{"compound": "C9H13Cl2N3O", "space_group": "P-1", "method": "r2SCAN+rVV10", "electron mass (at 12° from a) [m_e]": 3.2, "electron mass (at 13° from [1−10]) [m_e]": 7.9}
{"compound": "Na2ZnSnSTe3", "space_group": "Cm", "system": "on the lattice of Ag2ZnSnSTe3", "method": "r²SCAN", "lowest optical phonon at the zone centre (negative if imaginary) [cm⁻¹]": 19.77}
{"compound": "dititanium nitride (Ti2N)", "space_group": "P-31m", "system": "(10-11) surface plane, 12.9 Å film", "method": "HSE", "density of states within about 0.2 eV of the Fermi level [states/eV per atom]": 0.470}
{"compound": "calcium magnesium diphosphate (CaMgP2O7)", "space_group": "P-1", "method": "r²SCAN", "rms displacement at 298 K (Ca, a) [Å]": 0.112, "rms displacement at 298 K (Ca, b) [Å]": 0.082, "rms displacement at 298 K (Ca, c) [Å]": 0.113, "rms displacement at 298 K (Mg, a) [Å]": 0.076, "rms displacement at 298 K (Mg, b) [Å]": 0.084, "rms displacement at 298 K (Mg, c) [Å]": 0.083}
{"compound": "Ca2PaRh2", "space_group": "C2/c", "method": "r²SCAN", "mean interband ε2 from 800 to 2500 nm": 26}
{"compound": "cesium hexabromotantalate(V) (CsTaBr6)", "space_group": "R-3", "method": "GGA-PBEsol", "hole mass (harmonic mean over directions) [m_e]": 1.834}
{"compound": "body-centered cubic niobium metal", "method": "SCAN", "longitudinal speed of sound [km/s]": 4.79, "transverse speed of sound [km/s]": 1.31, "experimental value": "longitudinal speed of sound = 5.07 km/s, transverse speed of sound = 2092 m/s, or 2.092 km/s (293 K)"}
{"compound": "NiPt", "space_group": "P1", "method": "r²SCAN", "remark": "metallic, and in good metals electrons carry most of the heat", "bulk over shear modulus": 2.65, "longitudinal sound speed [km/s]": 4.56, "transverse sound speed [km/s]": 2.29, "Debye temperature [K]": 322, "minimum lattice thermal conductivity [W/(m K)]": 0.91}
{"compound": "Fr2MgZn3F12", "space_group": "R-3m", "method": "r²SCAN", "magnetisation [T]": 0.084, "spin polarisation at Fermi level [%]": -100}
{"compound": "SrClI", "space_group": "P3m1", "method": "LDA", "volume [Å³/atom]": 33.2}
{"compound": "K4ThMo4O16", "space_group": "I41/a", "system": "(100) surface, ending in O (out of MoO) over K, O, Mo (out of MoO) and 2 O", "method": "r²SCAN", "surface energy [J/m2]": 0.37}
{"compound": "Sr8V6O19", "space_group": "C2", "method": "r2SCAN+U", "mean Bader charge (Sr) [e]": 1.60, "mean Bader charge (V) [e]": 2.07, "mean Bader charge (O) [e]": -1.33}
{"compound": "ScCoNi2C", "space_group": "P4/mmm", "method": "r²SCAN", "log moment slope with log volume": 1.47, "hydrostatic bulk modulus [GPa]": 191}
{"compound": "BiRhS", "space_group": "P213", "system": "(210) surface, ending in Rh over Bi2S2, from the bulk band edges", "method": "r²SCAN", "surface electron affinity [eV]": 4.24}
{"compound": "TiNb2C3", "space_group": "C2/m", "method": "r²SCAN", "phonon-limited resistivity at 300 K along the best direction in r2SCAN, with any correction for spin-orbit coupling [μΩ cm]": 20.32}
{"compound": "ZnCr4AsS4", "space_group": "P3m1", "method": "r²SCAN", "density [g/cm³]": 4.64, "energy above competing phases [meV/atom]": 100, "cohesive energy [eV/atom]": 3.73, "states at Fermi level [per eV per atom]": 0.35}